DFT results

NaAgC2N2 [R-3m] was studied in DFT (LDA), where its average electron effective mass equals 0.44 m0. Within DFT (r2SCAN), Ag3RuI2F6 [C2/m] is found to have an average electron effective mass of 28.00 m0. Within BEEF-vdW, cesium silver selenide (CsAgSe) [P6_3/mmc] is found to have an average electron effective mass of 0.07 m0. BiGaSeO6 [P312] was studied in DFT (r2SCAN), where its average electron effective mass equals 0.77 m0. Within r²SCAN+rVV10, C8H4O4Sn [C2] is found to have an average electron effective mass of 2.90 m0. Within HSE06+D3, fcc Kr [Fm-3m] is found to have an average electron effective mass of 0.52 m0. Measurements on Kr (Fm-3m) find an electron mass of 0.5 m_e (solid, from Wannier series of methyl iodide impurity, impurity absorption spectra). Within DFT (r2SCAN), As2Te2O9 [Cc] is found to have an average electron effective mass of 0.94 m0. strontium lutetium oxide (SrLu2O4) [Fd-3m] was studied in DFT (r2SCAN), where its average electron effective mass equals 0.42 m0. TlSbBr4 [C2/c] was studied in r²SCAN+rVV10, where its average electron effective mass equals 0.75 m0. C4Br2F6Te [C2/c] was studied in HSE06+D3(BJ) (remark: doubtful), where its average electron effective mass equals 3.54 m0. Within r²SCAN+U, gallium vanadium oxide (Ga4V2O9) [P-3c1] is found to have an average electron effective mass of 2.90 m0. aluminum sulfide (AlS) [Pnnm] was studied in TASK, where its average electron effective mass equals 0.95 m0. Within rev-vdW-DF2, SiSbSe3 [R-3] is found to have an average electron effective mass of 0.13 m0. Within r²SCAN+rVV10, rubidium dysprosium thulium telluride (Rb3DyTm2Te6) [C2/m] is found to have an average electron effective mass of 0.47 m0. Within AM05, cubic CaGeO3 perovskite [Pm-3m] is found to have an average electron effective mass of 0.20 m0. Within DFT (r2SCAN), thallium chromium protactinium oxide (TlCr2PaO8) [C2/m] is found to have an average electron effective mass of 3.10 m0.